First-principles data

Formula  Symmetry  System  Method  Remark  Result
alpha-Ti₂Se  -  -  r²SCAN  -  number of 3d electrons per titanium atom in filled states 3.1; E_F-referenced center of mass of the occupied Ti 3d partial DOS -1.67 eV; number of 4p electrons per selenium atom in filled states 4.5; E_F-referenced center of mass of the occupied Se 4p partial DOS -5.74 eV
Ga₂AgY  Cmcm  -  r²SCAN  -  R(450 nm) 52 %; R(550 nm) 57 %; R(633 nm) 56 %; R(650 nm) 57 %
Pd2Ni3PtSi4  Amm2  -  GGA-PBEsol  -  average volume per atom 12.5 Å³ per atom
C7H5CaNO5  P21/c  -  r2SCAN+rVV10  -  number of 1s electrons per hydrogen atom in filled states 0.6; mean energy of the filled hydrogen 1s states measured from the valence band edge -5.61 eV
CaSn2P2  P63/mmc  -  r2SCAN+rVV10  -  average Bader charge of Ca 1.42 e; average Bader charge of Sn 0.67 e; average Bader charge of P -1.38 e
HSbS₂  P1̄  V_S⁰ (next to 1 Sb), 32-site supercell  r2SCAN+D3(BJ)  -  max. displacement of host atoms 0.425 Å
α-calcium fluoride  -  V_Ca-Na_Ca complex  HSE  the host may rearrange around Na_Ca–v_Ca(0); the host may rearrange around Na_Ca–v_Ca(-1)  (0/−1) thermodynamic transition level above the valence band edge 1.43 eV; (0/−1) thermodynamic transition level below the conduction band edge 8.02 eV
Ni₃V₂B₂  Cmmm  -  r²SCAN  -  average volume per atom 9.6 Å³ per atom
Ga₃IrMg  P2₁/m  -  r²SCAN  -  worst-axis ρ_0λ 25.6 ×10⁻¹⁶ Ω m²
TiPt₂O₆  P4₂/mnm  (110) face  r²SCAN  -  γ_surf 1.43 J/m2
Sn₂In₂KBr₇  Imm2  -  r2SCAN+rVV10  -  energy separation between the two highest valence bands 0.16 eV
CrB-type tantalum monoboride  -  -  TM  -  E_f -0.91 eV per atom
Ga₂Zn₁₅Sr₂  R3̄m  -  r²SCAN  -  bulk modulus K 73 GPa
YSe (100) [Fm3̄m] grown on LuN (100) [Fm3̄m]  -  -  r2SCAN+rVV10  this method failed a lab check: work of separation  work of interfacial separation 0.90 J/m2
spinel Rh₂MgO₄  Fd3̄m  -  r2SCAN+SOC  The undoped crystal's own electrons and holes change the coefficient by 10 μV/K or more up to 10¹⁸ per cm³ at 900 K, and the second set's often at heavier doping and lower temperature too. Those values hang on the gap, and on giving electrons and holes the same relaxation time. r2SCAN usually makes a gap too narrow. HSE06 gives these bands a gap of 3.12 eV; The holes are so heavy that they may hop rather than move in bands, which the calculation assumes  n_i(900 K) 7e+16 cm^-3
Ga₄NiNd  Cmcm  -  r²SCAN  -  L* (CIELAB colour) 82; CIE 1976 a* coordinate 1; b* 0.00; CIELAB chroma 1
MgSrBaSi₂O₇  P2₁  Eu_Sr  r2SCAN with HSE06 band edges  -  emission linewidth at 300 K for hole capture by the 0 charge state 0.61 eV
ScYSe₃  Imm2  -  r2SCAN+rVV10  -  electron mass parallel to the a-axis 0.26 m0; m_e* along c 0.55 m0; electron effective mass along the b axis 1.8 m0
glassy Ti₀.₄₅Ta₀.₃₄Si₀.₁₁Zr₀.₁O₂.₁₇  -  -  r²SCAN  a learned potential made the glass  ε_s 18.3
ordered TaGa₁.₅Al₁.₅  P4̄m2  (113) face  r²SCAN  -  γ_surf 1.76 J/m2
AgPtPuO6  P-31c  -  r²SCAN  -  E_f -1.33 eV per atom
PuBaK₂F₈  I4̄m2  -  r²SCAN  -  E_f -3.74 eV per atom
Ir₃Rh₂Y  P6/mmm  -  r²SCAN  -  Y 4d PDOS at E_F (states/eV/Y atom) 0.34; Rh 4d PDOS at E_F (states/eV/Rh atom) 1.18; Ir 5d PDOS at E_F (states/eV/Ir atom) 1.05
Cu (111) [Fm3̄m] grown on Mg₃Sb₂ (101̄1) [P3̄m1], coincidence cell 2  -  -  r2SCAN+rVV10  this method failed a lab check: work of separation  work of interfacial separation 1.37 J/m2